1. Rh3Al [Pm-3m]: LDA unit cell volume (4 atoms) 53.23 Å³
2. Ga3AgSn [R3m]: PET-OMat-S (machine-learned potential) (remark: doubtful: it relaxed to a cell whose proportions differ from the given one's by over 8%) unit cell volume (hexagonal axes, 15 atoms) 310.3 Å³
3. B4PN3 [Pm-3m]: MACE-MPA-0 (machine-learned potential) unit-cell volume 58.35 Å³, number of atoms in the cell 8
4. Nb4ZrS9Te [P3m1]: HSE06+D3(BJ) cell volume (Z = 1) 286.1 Å³, volume per atom 19.07 Å³
5. BaMgGe [Pnma]: GGA-PBEsol cell volume 327.4 Å³, number of formula units Z 4
6. Zr2N [P4_2/mnm]: r²SCAN volume of the conventional unit cell 96.83 Å³, number of atoms in the cell 6
7. NaLiCaCl4 [Cc]: r2SCAN+rVV10 unit cell volume (28 atoms) 679.6 Å³
8. AgYO2 [R-3m]: MACE-MPA-0 (machine-learned potential) unit-cell volume (hexagonal axes) 178.3 Å³, number of atoms in the cell 12
9. Hg4Te3Se [Pmn21]: r2SCAN+rVV10 unit cell volume 532.2 Å³, number of formula units Z 2
10. SiWO5 [Pm]: rev-vdW-DF2 cell volume (Z = 1) 91.52 Å³
11. Sr2SiO4 [Fddd]: HSE cell volume V (56 atoms) 847.1 Å³, volume per atom 15.13 Å³
12. MgZnSi [F-43m]: LDA cell volume V 215.3 Å³, number of formula units Z 4, volume per atom 17.94 Å³
13. Na2MgSiS4 [I-4]: r²SCAN unit cell volume (Z = 2) 369.9 Å³
14. LaYO3 [R-3c]: MACE-MPA-0 (machine-learned potential) unit-cell volume (hexagonal axes) 472.8 Å³, number of atoms in the cell 30
15. Zr4Ta4Rh [I4/mmm]: GGA-PBEsol cell volume V 336.2 Å³, number of atoms in the cell 18, volume per atom 18.68 Å³
16. defect chalcopyrite CdGa2S4: revPBE+D3 volume of the conventional unit cell 305.5 Å³, number of formula units Z 2
17. Na4MgGe2S6 [C2]: r²SCAN unit-cell volume 553.0 Å³, number of atoms in the cell 26
18. V4CP2N [P-3m1]: r²SCAN conventional cell volume 87.68 Å³, number of formula units Z 1
19. α-PbO2: GGA-PBEsol cell volume V 164.8 Å³, number of formula units Z 4
20. LaTeO [Cmce]: GGA-PBEsol cell volume (24 atoms) 549.2 Å³, volume per atom 22.89 Å³
21. ThMn2SnC [Cmcm]: r²SCAN unit-cell volume 367.2 Å³, number of formula units Z 4
22. Al3PtCu4 [P2/m]: GGA-PBEsol unit-cell volume (8 atoms) 104.2 Å³
23. CaMgZnAs2 [P3m1]: r²SCAN unit-cell volume (Z = 1) 109.8 Å³
24. Fe3Pt2Pd5 [P4/mmm]: optPBE-vdW unit cell volume 146.6 Å³, number of formula units Z 1